First-principles data

According to r2SCAN meta-GGA, La2Pd4Zn3Ga in P-4m2 has an elastic constant (C11) of 113 GPa, an elastic constant (C12) of 84.2 GPa, an elastic constant (C13) of 99.4 GPa, an elastic constant (C33) of 125 GPa, an elastic constant (C44) of 23.5 GPa and an elastic constant (C66) of 4.1 GPa.
According to r2SCAN meta-GGA, BaPdO₂ in Cmcm (evaluated at temperature T = 600 K) has a lattice thermal conductivity of 3.5 W/(m K), an isotopically pure lattice thermal conductivity of 3.5 W/(m K), a lattice thermal conductivity in 100 nm grains of 2.8 W/(m K), a lattice thermal diffusivity of 1.7 mm²/s, an isochoric heat capacity of 2.08 MJ/(m³ K) and a heat capacity weighted anharmonic linewidth percent of frequency of 5.1.